First-principles data

[r²SCAN+SOC] tetragonal ZnSrPF [P4/nmm, tetragonal], mobile holes (h⁺) (remark: The undoped crystal's own electrons and holes change the coefficient by 10 μV/K or more up to 10¹⁸ per cm³ at 900 K, and the second set's often at heavier doping and lower temperature too. Those values hang on the gap, and on giving electrons and holes the same relaxation time. r2SCAN usually makes a gap too narrow. HSE06 gives these bands a gap of 1.69 eV): absolute Seebeck coefficient S(T = 600 K) at doping level N = 1e+18 cm⁻³ = 688 μV K⁻¹, absolute Seebeck coefficient S(T = 600 K) at doping level N = 1e+19 cm⁻³ = 490 μV K⁻¹, absolute Seebeck coefficient S(T = 600 K) at doping level N = 1e+20 cm⁻³ = 292 μV K⁻¹, absolute Seebeck coefficient S(T = 600 K) at doping level N = 1e+21 cm⁻³ = 97 μV K⁻¹
[DFT (r2SCAN)] tetragonal Ir4LaSrGe4 [P4/mmm, tetragonal]: ε_1 at 633 nm = 4.6, imaginary permittivity ε″ at 633 nm = 14
[DFT-PBEsol] orthorhombic Pt2MnMg [Pmmm, orthorhombic], +1.5% uniaxial deformation along [110]: net magnetization = 0.00 μB/atom
[DFT (r2SCAN)] orthorhombic RhNiAs [Pnma, orthorhombic]: ρ × λ (worst axis) = 32.1 ×10⁻¹⁶ Ω m²
[DFT (r2SCAN)] Ni2GaSi [P63/mmc]: DOS within ~0.2 eV of E_F = 0.295 states/eV per atom
[DFT (r2SCAN)] Li2O2 [P42/mnm] (remark: elastically unstable): 11 component of the elastic stiffness tensor in Voigt notation = 49.6 GPa, 12 component of the elastic stiffness tensor in Voigt notation = 53.1 GPa, 13 component of the elastic stiffness tensor in Voigt notation = 56.2 GPa, 33 component of the elastic stiffness tensor in Voigt notation = 146 GPa, 44 component of the elastic stiffness tensor in Voigt notation = 37.7 GPa, 66 component of the elastic stiffness tensor in Voigt notation = 61.4 GPa
[r²SCAN+rVV10] P6_3/mmc WSe2(0001) on P3_121 AlPO4(0001): ideal work of separation = 0.302 J/m2, shortest interfacial contact distance = 2.85 Å, interface dipole = -0.718 eV
[r²SCAN+DMFT at 600 K with U = 8.5 eV, J = 0.93 eV and a fixed double counting] CaBe2Ge2-type Pt2BaAs2, u: 8.5, j: 0.93, double counting: fixed, bands: r2scan, kelvin: 600: spectral weight on magnetic ions normalised to the total at the poorer edge of the DMFT energy gap, assigned 0 if there is no gap or a broad band sets it = 0.00 %
[DFT (r2SCAN)] ScInSe2 [R-3m]: atomic volume = 25.6 Å^3/atom
[DFT (r2SCAN)] tetragonal Pd9CrV2 [P4/mmm, tetragonal] (remark: metallic, and in good metals electrons carry most of the heat): B/G ratio = 2.46, compressional wave velocity = 5.06 km/s, transverse sound velocity = 2.60 km/s, Debye sound velocity v_D = 2.91 km/s, T_D = 354 K, minimum lattice thermal conductivity = 0.95 W m⁻¹ K⁻¹
[r²SCAN+rVV10] a-Sn11Te89 (remark: a learned potential made the glass): harmonic heat capacity at 500 K = 0.196 J g⁻¹ K⁻¹, harmonic heat capacity at 600 K = 0.196 J g⁻¹ K⁻¹
[DFT (r2SCAN)] tetragonal In2AgPt9 [P4/mmm, tetragonal]: ε_1 at 633 nm = -11, imaginary permittivity ε″ at 633 nm = 27
[vdW-DF3-opt1] rhombohedral ZrVCN [R-3m, rhombohedral]: DOS within ~0.2 eV of E_F = 0.496 states/eV per atom
[DFT (r2SCAN)] monoclinic BiSc6As3P2 [C2/m, monoclinic]: Drude plasma frequency = 2.43 eV, root mean square (RMS) electron velocity on the Fermi surface = 5.83 ×10⁵ m/s, ρ_0 × λ = 50.2 ×10⁻¹⁶ Ω m², min. plasma freq. = 2.32 eV, highest plasma frequency ω_p in any direction = 2.54 eV, ρλ along the most favorable axis = 46.7 ×10⁻¹⁶ Ω m²
[DFT (r2SCAN)] orthorhombic In2PdCa [Cmcm, orthorhombic]: ρ × λ (worst axis) = 20.9 ×10⁻¹⁶ Ω m²
[DFT (r2SCAN)] orthorhombic Y4C5 [Pbam, orthorhombic], neutral Y-site vacancy (V_Y), 4g site at (0.11, 0.2, 0), under Y-rich conditions: unrelaxed formation energy E_f = 4.70 eV
[r²SCAN with HSE06 band edges] monoclinic TaInSr2O6 [P2_1/c, monoclinic], H interstitial (H_i), growth conditions giving the lowest defect formation energy: formation energy E_f of the defect with charge +1 for a Fermi level at the top of the valence band = -1.78 eV, formation energy E_f of the defect with charge -1 for a Fermi level at the top of the valence band = 6.78 eV
[DFT (r2SCAN)] monoclinic Pt4SrBa5 [C2/m, monoclinic]: average net Bader charge per Ba atom = 1.00 e, average net Bader charge per Sr atom = 1.39 e, average net Bader charge per Pt atom = -1.59 e
[DFT (r2SCAN)] PdCu3As [P21/m]: ΔH_f = -0.09 eV atom⁻¹
[r²SCAN+rVV10] ZnSn0.875Ge0.125As2 [I-42d], random alloy: atomic volume = 24.6 Å^3/atom
[DFT (r2SCAN)] BaHfF6 [Cmme]: m_h* along a = 1.3 m0, hole effective mass along the c axis = 9.4 m0, b-axis hole effective mass = 24 m0
[hybrid DFT (HSE06)] a-O0.5714Al0.2857Mg0.1429, C interstitial (C_i), site-to-site average (remark: this method missed its lab check; a learned potential made the glass): vertical transition level (+3 → +2) relative to the valence band maximum = 3.39 eV, E_C − E_t, vertical transition +3 → +2 = 1.75 eV, vertical transition level (+1 → +2) relative to the valence band maximum = 0.70 eV, E_C − E_t, vertical transition +1 → +2 = 4.47 eV, vertical transition level (+1 → 0) relative to the valence band maximum = 5.16 eV, E_C − E_t, vertical transition +1 → 0 = -0.02 eV
[r²SCAN+rVV10] tetragonal La2YCBi [P4/mmm, tetragonal]: V_zz at the C nucleus = 0.26 ×10²¹ V/m², quadrupole asymmetry parameter for carbon = 0.00, V_zz at the Bi nucleus = -23.5 ×10²¹ V/m², quadrupole asymmetry parameter for bismuth = 0.00, Bi NQCC (absolute value) = 240 MHz, highest ν_NQR(Bi) = 40.0 MHz
[r²SCAN+rVV10] monoclinic SnCa2SrTe4 [P2/m, monoclinic]: band center ε_5p − E_VBM of occupied Te states = -1.78 eV